| Compound | Symmetry | experimental value | Method | Heat capacity at constant pressure at 300 K by a learned potential [J/(mol K)] |
|---|---|---|---|---|
| Mg6Ni16Si7 | Fm-3m | - | a learned potential, quasi-harmonic to first order, at constant pressure, on a structure that the potential relaxed and DFT didn't | 658 |
| NaCu5S3 | No. 182 | - | a learned potential, quasi-harmonic to first order, at constant pressure, on a structure that the potential relaxed and DFT didn't | 215.1 |
| ThAs | No. 225 | - | PET-MAD, quasi-harmonic to first order, at constant pressure, on a structure that the potential relaxed and DFT didn't | 48.8 |
| PbSb2O6-type SrSb2O6 | P-31m | - | PET-OMAD, quasi-harmonic to first order, at constant pressure (on a structure that the potential relaxed and DFT didn't) | 171.9 |
| Ca2RhAg3 | R-3m | - | PET-OMAD, quasi-harmonic to first order, at constant pressure (on a structure that the potential relaxed and DFT didn't) | 148.2 |
| MgF2 | No. 162 | MgF2 (P42/mnm): heat capacity 61.6 J/(mol K) (298 K) | PET-OMAD, quasi-harmonic to first order, at constant pressure (on a structure that the potential relaxed and DFT didn't) | 62.1 |
| Mg4Rh6AlP6 | No. 229 | - | a learned potential, quasi-harmonic to first order, at constant pressure, on a structure that the potential relaxed and DFT didn't | 384 |
| MnWO3F3 | No. 1 | - | PET-OMat, quasi-harmonic to first order, at constant pressure (on a structure that the potential relaxed and DFT didn't) | 159.2 |